Simulation summary

When monoclinic In$_9$Ni$_{13}$ in C2/m, #12 is calculated with DFT-PBEsol, the unit-cell volume (Z = 2) is 628.8 Å³ and the volume per atom is 14.29 Å³.
We ran DFT-PBEsol on Ti3VMn2C in Fd-3m and found that its conventional cell volume (Z = 16) is 1390 Å³.
We ran PET-OMat-S (machine-learned potential) on trigonal BeSeTeZn in P3m1, #156 and found that its cell volume is 92.71 Å³, its number of formula units Z is 1 and its volume per atom is 23.18 Å³.
When Si2CGe in I-42d is calculated with DFT-PBEsol, the volume of the conventional unit cell (16 atoms) is 238.7 Å³.